Simulation summary

r2SCAN shifted to the HSE06 gap predicts that Rb₂PbO₃ (Pnma, orthorhombic) has a theoretical absorption threshold measured from the band-gap energy of 0.06 eV, an energy at which direct absorption first reaches 10 per micrometre of 3.41 eV, an α_dir(589 nm) of 0.00 per μm and an ideal solar cell efficiency for a 0.5 μm thick absorber with direct absorption only of 6.8 %.
r2SCAN+U shifted to the HSE06 gap predicts that CeCr₂VO₆ (R3, rhombohedral) has a theoretical absorption threshold measured from the band-gap energy of 0.02 eV, an energy at which direct absorption first reaches 10 per micrometre of 2.32 eV, an α_dir(589 nm) of 0.00 per μm and an ideal solar cell efficiency for a 0.5 μm thick absorber with direct absorption only of 6.1 %.
r2SCAN shifted to the HSE06 gap gives Tl4PuO5 (I4/m) a theoretical absorption threshold measured from the band-gap energy of 0.27 eV, an energy at which direct absorption first reaches 10 per micrometre of 2.91 eV, an α_dir(589 nm) of 0.90 per μm and an ideal solar cell efficiency for a 0.5 μm thick absorber with direct absorption only of 14.2 %.
r2SCAN shifted to the HSE06 gap gives Na₄PuO₄ (C2/m, monoclinic) a theoretical absorption threshold measured from the band-gap energy of 0.01 eV, an energy at which direct absorption first reaches 10 per micrometre of 5.21 eV, an α_dir(589 nm) of 0.00 per μm and an ideal solar cell efficiency for a 0.5 μm thick absorber with direct absorption only of 9.4 %.
r2SCAN shifted to the HSE06 gap gives LiAcRuH₆ (P6̄m2, hexagonal) a theoretical absorption threshold measured from the band-gap energy of 0.45 eV, an energy at which direct absorption first reaches 10 per micrometre of 2.52 eV, an α_dir(589 nm) of 7.1 per μm and an ideal solar cell efficiency for a 0.5 μm thick absorber with direct absorption only of 20.1 %.
r2SCAN+rVV10 shifted to the HSE06 gap predicts that NpOBr (R-3m) has a theoretical absorption threshold measured from the band-gap energy of 0.11 eV, an energy at which direct absorption first reaches 10 per micrometre of 2.44 eV, an α_dir(589 nm) of 0.00 per μm and an ideal solar cell efficiency for a 0.5 μm thick absorber with direct absorption only of 14.8 %.
r2SCAN+rVV10 shifted to the HSE06 gap predicts that Na₃Sr₂EuSb₂As (Amm2, orthorhombic) has a theoretical absorption threshold measured from the band-gap energy of 0.00 eV, an energy at which direct absorption first reaches 10 per micrometre of 3.09 eV, an α_dir(589 nm) of 4.7 per μm and an ideal solar cell efficiency for a 0.5 μm thick absorber with direct absorption only of 31.5 %.
r2SCAN+U shifted to the HSE06 gap predicts that NaPuVF₆ (P3̄1c, trigonal) has a theoretical absorption threshold measured from the band-gap energy of 0.06 eV, an energy at which direct absorption first reaches 10 per micrometre of 2.85 eV, an α_dir(589 nm) of 0.00 per μm and an ideal solar cell efficiency for a 0.5 μm thick absorber with direct absorption only of 5.9 %.
r2SCAN+rVV10 shifted to the HSE06 gap gives Rb₄Np₃PuS₈ (R3̄m, rhombohedral) a theoretical absorption threshold measured from the band-gap energy of 0.03 eV, an energy at which direct absorption first reaches 10 per micrometre of 2.15 eV, an α_dir(589 nm) of 6.3 per μm and an ideal solar cell efficiency for a 0.5 μm thick absorber with direct absorption only of 24.9 %.
r2SCAN shifted to the HSE06 gap predicts that Tl2Cr2SnS6 (P-31m) has a theoretical absorption threshold measured from the band-gap energy of 0.70 eV, an energy at which direct absorption first reaches 10 per micrometre of 2.51 eV, an α_dir(589 nm) of 5.3 per μm and an ideal solar cell efficiency for a 0.5 μm thick absorber with direct absorption only of 13.8 %.
r2SCAN+rVV10 shifted to the HSE06 gap gives K2CdGeSe4 (I-4) a theoretical absorption threshold measured from the band-gap energy of 0.11 eV, an energy at which direct absorption first reaches 10 per micrometre of 3.27 eV, an α_dir(589 nm) of 0.00 per μm and an ideal solar cell efficiency for a 0.5 μm thick absorber with direct absorption only of 9.9 %.
r2SCAN shifted to the HSE06 gap gives BaGdAuS₃ (Cmcm, orthorhombic) a theoretical absorption threshold measured from the band-gap energy of 0.29 eV, an energy at which direct absorption first reaches 10 per micrometre of 3.24 eV, an α_dir(589 nm) of 0.00 per μm and an ideal solar cell efficiency for a 0.5 μm thick absorber with direct absorption only of 6.9 %.
r2SCAN+rVV10 shifted to the HSE06 gap predicts that BiPdScSe3 (P21/m) has a theoretical absorption threshold measured from the band-gap energy of 0.30 eV, an energy at which direct absorption first reaches 10 per micrometre of 1.85 eV, an α_dir(589 nm) of 20 per μm and an ideal solar cell efficiency for a 0.5 μm thick absorber with direct absorption only of 13.2 %.
r2SCAN shifted to the HSE06 gap gives ordered Cd₀.₂Zn₀.₈O (I4̄m2, tetragonal) a theoretical absorption threshold measured from the band-gap energy of 0.01 eV, an energy at which direct absorption first reaches 10 per micrometre of 2.41 eV, an α_dir(589 nm) of 7.0 per μm and an ideal solar cell efficiency for a 0.5 μm thick absorber with direct absorption only of 24.7 %.
r2SCAN+rVV10 shifted to the HSE06 gap predicts that Cs3Re2OCl10 (I4/mmm) has a theoretical absorption threshold measured from the band-gap energy of 0.43 eV, an energy at which direct absorption first reaches 10 per micrometre of 1.78 eV, an α_dir(589 nm) of 0.13 per μm and an ideal solar cell efficiency for a 0.5 μm thick absorber with direct absorption only of 8.8 %.
r2SCAN+rVV10 shifted to the HSE06 gap gives ordered Mg₀.₅Cd₀.₅Te (Amm2, orthorhombic) a theoretical absorption threshold measured from the band-gap energy of 0.12 eV, an energy at which direct absorption first reaches 10 per micrometre of 3.31 eV, an α_dir(589 nm) of 0.00 per μm and an ideal solar cell efficiency for a 0.5 μm thick absorber with direct absorption only of 14.8 %.
r2SCAN+rVV10 shifted to the HSE06 gap gives RuHBr4 (C2/c) a theoretical absorption threshold measured from the band-gap energy of 0.06 eV, an energy at which direct absorption first reaches 10 per micrometre of 1.93 eV and an ideal solar cell efficiency for a 0.5 μm thick absorber with direct absorption only of 21.6 %.
r2SCAN+rVV10 shifted to the HSE06 gap predicts that Sr₂MgTe₃ (Pnma, orthorhombic) has a theoretical absorption threshold measured from the band-gap energy of 0.51 eV, an energy at which direct absorption first reaches 10 per micrometre of 3.47 eV, an α_dir(589 nm) of 0.00 per μm and an ideal solar cell efficiency for a 0.5 μm thick absorber with direct absorption only of 4.6 %.
r2SCAN shifted to the HSE06 gap predicts that KAg₂Hg₂F₇ (Imm2, orthorhombic) has a theoretical absorption threshold measured from the band-gap energy of 0.41 eV, an energy at which direct absorption first reaches 10 per micrometre of 3.93 eV, an α_dir(589 nm) of 0.00 per μm and an ideal solar cell efficiency for a 0.5 μm thick absorber with direct absorption only of 11.6 %.
r2SCAN+U+rVV10 shifted to the HSE06 gap gives KAgFe₂Br₈ (P3̄, trigonal) a theoretical absorption threshold measured from the band-gap energy of 0.01 eV, an energy at which direct absorption first reaches 10 per micrometre of 2.57 eV, an α_dir(589 nm) of 0.00 per μm and an ideal solar cell efficiency for a 0.5 μm thick absorber with direct absorption only of 13.1 %.
r2SCAN+rVV10 shifted to the HSE06 gap gives Tl2ZnBr8 (C2/m) a theoretical absorption threshold measured from the band-gap energy of 0.13 eV, an energy at which direct absorption first reaches 10 per micrometre of 3.17 eV, an α_dir(589 nm) of 0.00 per μm and an ideal solar cell efficiency for a 0.5 μm thick absorber with direct absorption only of 13.9 %.
r2SCAN shifted to the HSE06 gap predicts that BiCdO₃ (R3, rhombohedral) has a theoretical absorption threshold measured from the band-gap energy of 0.59 eV, an energy at which direct absorption first reaches 10 per micrometre of 2.37 eV, an α_dir(589 nm) of 0.00 per μm and an ideal solar cell efficiency for a 0.5 μm thick absorber with direct absorption only of 10.4 %.
r2SCAN+rVV10 shifted to the HSE06 gap predicts that Tl₂ScNpSe₄ (P2/m, monoclinic) has a theoretical absorption threshold measured from the band-gap energy of 0.14 eV, an energy at which direct absorption first reaches 10 per micrometre of 1.91 eV, an α_dir(589 nm) of 16 per μm and an ideal solar cell efficiency for a 0.5 μm thick absorber with direct absorption only of 28.0 %.
r2SCAN+U shifted to the HSE06 gap predicts that Pb2NiPdO6 (R3) has a theoretical absorption threshold measured from the band-gap energy of 0.05 eV, an energy at which direct absorption first reaches 10 per micrometre of 1.32 eV, an α_dir(589 nm) of 18 per μm and an ideal solar cell efficiency for a 0.5 μm thick absorber with direct absorption only of 31.0 %.